Simulation summary

Task: estimate the r²SCAN+rVV10 result for NaMgSnCl6 in P-31c.
Answer: effective hole mass parallel to the ab plane 11 m_e

Q: What does DFT (r2SCAN) give for SrAg$_{2}$O$_{2}$ in I4$_{1}$/amd?
A: The effective hole mass parallel to the ab plane is 1.2 m_e and the c-axis hole effective mass is 2.8 m_e.

Q: What does r²SCAN+U+rVV10 give for Na$_{3}$Li$_{3}$CoBr$_{8}$ in R$\bar{3}$m?
A: The effective hole mass parallel to the ab plane is 1.9 m_e and the c-axis hole effective mass is 3.6 m_e.

Q: What does DFT (r2SCAN) give for Ag$_{3}$NbO$_{4}$ in C2/c?
A: The hole effective mass at 13° from the c* axis is 1.0 m_e, the m$_{h}$* (13° from a) is 2.0 m_e and the hole effective mass along [010] is 8.9 m_e.

Q: What does DFT (r2SCAN) give for CsAgBe2F6 in C2/c?
A: The hole mass 6° off the c-axis is 17 m_e and the hole effective mass along [010] is 48 m_e.

Task: estimate the r²SCAN+rVV10 result for C$_{17}$H$_{15}$NO$_{2}$S in P$\bar{1}$.
Answer: effective hole mass at 21 degrees from the direction perpendicular to the a–c plane 4.5 m_e, hole mass 13° off the c-axis 8.2 m_e and hole mass 11° off the bc-plane normal 45 m_e

Task: estimate the DFT (r2SCAN) result for MgAl2O4 in R3m.
Answer: effective hole mass parallel to the ab plane 4.7 m_e

Q: What does r²SCAN+rVV10 give for Cs$_{3}$NaNp$_{2}$Se$_{6}$ in C2/m?
A: The hole effective mass along [010] is 9.0 m_e and the m$_{h}$* along a is 17 m_e.

Task: estimate the r²SCAN+rVV10 result for C$_{11}$H$_{15}$N$_{5}$OS$_{2}$ in P$\bar{1}$.
Answer: m$_{h}$* (17° from a) 31 m_e

Q: What does r²SCAN+rVV10 give for HfP$_{2}$S$_{8}$ in C2/m?
A: The hole mass 7° off the bc-plane normal is 0.71 m_e, the hole effective mass along [010] is 1.5 m_e and the hole mass 7° off the c-axis is 12 m_e.

Q: What does DFT (r2SCAN) give for Ba2LaF7 in Cm?
A: The c-axis hole effective mass is 2.3 m_e.

Task: estimate the r²SCAN+U result for CsCr$_{3}$O$_{8}$ in Pnma.
Answer: hole effective mass along [010] 10 m_e

Task: estimate the DFT (r2SCAN) result for Rb$_{2}$Zr$_{6}$O$_{13}$ in C2/m.
Answer: hole effective mass along [010] 5.2 m_e, hole effective mass m$_{h}$* at 7° to the [10$\bar{1}$] axis 31 m_e and hole effective mass at 20° from the c* axis 43 m_e

Q: What does DFT (r2SCAN) give for Pd$_{2}$AuF$_{8}$ in C2/m?
A: The m$_{h}$* (15° from a) is 1.9 m_e, the hole effective mass along [010] is 2.5 m_e and the hole effective mass at 15° from the c* axis is 3.0 m_e.

Q: What does r²SCAN+U give for MgFeO(PO$_{4}$) in Cc?
A: The c-axis hole effective mass is 0.88 m_e and the hole effective mass perpendicular to the bc plane is 33 m_e.

Task: estimate the r²SCAN+rVV10 result for K3NaSe4 in Immm.
Answer: hole effective mass along [010] 1.1 m_e, m$_{h}$* along a 1.4 m_e and c-axis hole effective mass 3.9 m_e